Simulation summary

According to DFT-r2SCAN, Sr2PdInO6 (#14) has a mean Bader charge (Sr) of 1.63 e, a mean Bader charge (Pd) of 1.62 e, a mean Bader charge (In) of 1.98 e and a mean Bader charge (O) of -1.14 e.
According to DFT-r2SCAN, Y6PdAs2Se3 (#12) has a mean Bader charge (Y) of 1.76 e, a mean Bader charge (Pd) of -2.04 e, a mean Bader charge (As) of -1.96 e and a mean Bader charge (Se) of -1.54 e.
According to DFT-r2SCAN, NdFe2Ge2 (I4/mmm) has a mean Bader charge (Nd) of 1.50 e, a mean Bader charge (Fe) of 0.19 e and a mean Bader charge (Ge) of -0.94 e.
According to DFT-r2SCAN, BiSc6S4 (#63) has a mean Bader charge (Bi) of -1.83 e, a mean Bader charge (Sc) of 1.44 e and a mean Bader charge (S) of -1.70 e.